DFT results

formula; symmetry; system; method; result
Cd2PtSn; Cmc21; +1% uniaxial strain along [001], other dimensions held; r2SCAN meta-GGA; "average distance from each atom to its closest neighbor 2.781 Å; shortest Cd–neighbor distance in the first coordination shell 2.816 Å; longest Cd bond length in the first coordination shell 3.562 Å"
Mo3WSe4Te4; P3m1, no. 156; shear strain of +1.12% between the [1-100] and [11-20] directions; r2SCAN+D3(BJ); "average distance from each atom to its closest neighbor 2.620 Å; shortest Se–neighbor distance in the first coordination shell 2.545 Å; longest Se bond length in the first coordination shell 2.559 Å"
PtRh5Fe2; I4/mmm, no. 139; under biaxial strain of +3% in the (001) plane, other dimensions fixed; r2SCAN meta-GGA; "average distance from each atom to its closest neighbor 2.725 Å; shortest Rh–neighbor distance in the first coordination shell 2.725 Å; longest Rh bond length in the first coordination shell 2.768 Å"
Cd3Hg2S4Te; R3m, no. 160; under biaxial strain of +2.25% in the (10-10) plane, other dimensions fixed; r2SCAN meta-GGA; "average distance from each atom to its closest neighbor 2.613 Å; shortest Hg–neighbor distance in the first coordination shell 2.581 Å; longest Hg bond length in the first coordination shell 2.894 Å"
TaNa3Se4; I-42m, no. 121; constrained to the Na3TaS4 lattice; HSE06 hybrid DFT; "average distance from each atom to its closest neighbor 2.512 Å; d_avg (Se site to first-shell neighbours) 2.369 Å"
Zn2AgSc; Fm-3m, no. 225; (110) face, 9.0 Å slab; r2SCAN meta-GGA; "average distance from each atom to its closest neighbor 2.714 Å; slab thickness between the outermost nuclei 7.122 Å; shortest interatomic distance 2.686 Å"
rubidium hafnium chloride; P-3m1, no. 164; constrained to the Rb2TiCl6 lattice; r2SCAN meta-GGA; "average distance from each atom to its closest neighbor 2.678 Å; mean Hf-site bond distance (CN = 6) 2.446 Å"
titanium digermanide; Pnma, no. 62; constrained to the WGe2 lattice; r2SCAN meta-GGA; "average distance from each atom to its closest neighbor 2.568 Å; mean Ti-site bond distance (CN = 9) 2.696 Å"
Ru4InCo; Pm, no. 6; constrained to the CoInNi4 lattice; DFT (PBEsol); "average distance from each atom to its closest neighbor 2.453 Å; mean Ru-site bond distance (CN = 12) 2.567 Å"
XeC2O4F2; P-1, no. 2; constrained to the XeN2O4F2 lattice; rVV10; "average distance from each atom to its closest neighbor 1.466 Å; mean C-site bond distance (CN = 2) 1.172 Å"
Ni6HfGe6; P6/mmm, no. 191; under biaxial strain of +1.5% in the (0001) plane, other dimensions fixed; r2SCAN meta-GGA; "average distance from each atom to its closest neighbor 2.455 Å; shortest Ni–neighbor distance in the first coordination shell 2.432 Å; longest Ni bond length in the first coordination shell 2.665 Å"
Au5Fe2Si; Pbam, no. 55; constrained to the Fe2Rh5Si lattice; r2SCAN meta-GGA; "average distance from each atom to its closest neighbor 2.477 Å; d_avg (Au site to first-shell neighbours) 2.700 Å"